| Formula | Space group | Theory | Volume-specific absorption cross-section σ_abs/V of a small sphere in H₂O (400–700 nm) [μm²/μm³] | Volume-specific absorption cross-section σ_abs/V of a small sphere in H₂O (700–1350 nm) [μm²/μm³] |
|---|---|---|---|---|
| HfPSe | No. 71 | DFT-r2SCAN | 6.3 | 6.4 |
| ordered Sc3GeTe0.5S1.5 | No. 12 | DFT-r2SCAN | 18 | 8.0 |
| YWGe3 | No. 194 | DFT-r2SCAN | 8.2 | 5.0 |
| LaIr2Sn2 | No. 129 | DFT-r2SCAN | 18 | 6.0 |
| Ca2PtZn | P21/m | DFT-r2SCAN | 31 | 8.0 |
| Pd3Au12In | No. 123 | DFT-r2SCAN | 25 | 3.5 |
| ScMgZn | No. 189 | DFT-r2SCAN | 26 | 4.4 |
| Co2Pt2O7 | No. 227 | r²SCAN+U | 6.5 | 15 |
| LaNiCu2 | R3m | DFT-r2SCAN | 18 | 5.0 |
| arsenic | No. 229 | DFT-r2SCAN | 4.3 | 1.1 |
| Mg4Au2In | R-3m | DFT-r2SCAN | 11 | 3.3 |
| La3Pt4In2Ge2 | No. 164 | DFT-r2SCAN | 20 | 5.7 |